Compound; Space group; Case; Theory; Result
lead scandium hafnium oxide (Pb2Sc4HfO12); P1, triclinic; -; r2SCAN, harmonic, at constant volume; lattice specific heat at 298 K in the harmonic approximation (r2SCAN) 370 J/(mol K)
lithium lanthanum gold oxide (LiLa2AuO6); P21/c, monoclinic; element: Au; a learned potential, harmonic, at constant volume, on a structure that the potential relaxed and DFT didn't; MLIP harmonic CV(298 K) 197 J/(mol K)